| Compound | Space group | Theory | Elastic constant (C11) [GPa] | Elastic constant (C12) [GPa] | Elastic constant (C13) [GPa] | Elastic constant (C22) [GPa] | Elastic constant (C23) [GPa] | Elastic constant (C33) [GPa] |
|---|---|---|---|---|---|---|---|---|
| monoclinic Y5SbTe5 | C2/m | r2SCAN+rVV10 | 104 | 14.1 | 33.6 | 148 | 14.8 | 107 |